Task: estimate the DFT (r2SCAN) result for EuSnSbO6 (P312) (at 600 K).
Answer: 50% thermal conductivity accumulation frequency at 100 nm grain size 80 1/cm and 90% thermal conductivity accumulation frequency at 100 nm grain size 279 1/cm

Task: estimate the DFT (r2SCAN) result for Cu8O7 (Cm) (at 300 K).
Answer: 50% thermal conductivity accumulation frequency at 100 nm grain size 62 1/cm and 90% thermal conductivity accumulation frequency at 100 nm grain size 168 1/cm

Q: What does DFT (r2SCAN) give for Mg2CdO3 (P-3m1) (at 300 K)?
A: The 50% thermal conductivity accumulation frequency at 100 nm grain size is 156 1/cm and the 90% thermal conductivity accumulation frequency at 100 nm grain size is 354 1/cm.

Q: What does r2SCAN+U give for InGaVF6 (P312) (at 300 K)?
A: The 50% thermal conductivity accumulation frequency at 100 nm grain size is 90 1/cm and the 90% thermal conductivity accumulation frequency at 100 nm grain size is 262 1/cm.

Task: estimate the r2SCAN+rVV10 result for AgCuAl2Te4 (I-4) (at 300 K).
Answer: 50% thermal conductivity accumulation frequency at 100 nm grain size 45 1/cm and 90% thermal conductivity accumulation frequency at 100 nm grain size 100 1/cm

Q: What does r2SCAN+U give for YVF7 (P2_1/c) (at 300 K)?
A: The 50% thermal conductivity accumulation frequency at 100 nm grain size is 59 1/cm and the 90% thermal conductivity accumulation frequency at 100 nm grain size is 482 1/cm.

Task: estimate the r2SCAN+U result for SrCo6O11 (P63/mmc) (at 600 K).
Answer: 50% thermal conductivity accumulation frequency at 100 nm grain size 114 1/cm and 90% thermal conductivity accumulation frequency at 100 nm grain size 361 1/cm

Q: What does r2SCAN+U give for NiIn2SnO6 (R3) (at 300 K)?
A: The 50% thermal conductivity accumulation frequency at 100 nm grain size is 83 1/cm and the 90% thermal conductivity accumulation frequency at 100 nm grain size is 204 1/cm.

Q: What does DFT (r2SCAN) give for LaAgOTe (P4/nmm) (at 300 K)?
A: The 50% thermal conductivity accumulation frequency at 100 nm grain size is 102 1/cm and the 90% thermal conductivity accumulation frequency at 100 nm grain size is 349 1/cm.

Task: estimate the DFT (r2SCAN) result for Ba4Ir3NbO12 (R-3m) (at 300 K).
Answer: 50% thermal conductivity accumulation frequency at 100 nm grain size 73 1/cm and 90% thermal conductivity accumulation frequency at 100 nm grain size 259 1/cm

Task: estimate the r2SCAN+rVV10 result for SrCd2Sb2 (P-3m1) (at 300 K).
Answer: 50% thermal conductivity accumulation frequency at 100 nm grain size 38 1/cm and 90% thermal conductivity accumulation frequency at 100 nm grain size 103 1/cm

Task: estimate the DFT (r2SCAN) result for La2Hf2O5S2 (I4/mmm) (at 600 K).
Answer: 50% thermal conductivity accumulation frequency at 100 nm grain size 75 1/cm and 90% thermal conductivity accumulation frequency at 100 nm grain size 310 1/cm

Task: estimate the r2SCAN+rVV10 result for CrSe2 (P63/mmc) (at 600 K).
Answer: 50% thermal conductivity accumulation frequency at 100 nm grain size 77 1/cm and 90% thermal conductivity accumulation frequency at 100 nm grain size 123 1/cm

Q: What does DFT (r2SCAN) give for Gd7LuO12 (I2_12_12_1) (at 300 K)?
A: The 50% thermal conductivity accumulation frequency at 100 nm grain size is 63 1/cm and the 90% thermal conductivity accumulation frequency at 100 nm grain size is 138 1/cm.

Q: What does DFT (r2SCAN) give for InGeNbO6 (P42nm) (at 600 K)?
A: The 50% thermal conductivity accumulation frequency at 100 nm grain size is 96 1/cm and the 90% thermal conductivity accumulation frequency at 100 nm grain size is 252 1/cm.

Q: What does DFT (r2SCAN) give for CdZn2O3 (Cc) (at 300 K)?
A: The 50% thermal conductivity accumulation frequency at 100 nm grain size is 68 1/cm and the 90% thermal conductivity accumulation frequency at 100 nm grain size is 175 1/cm.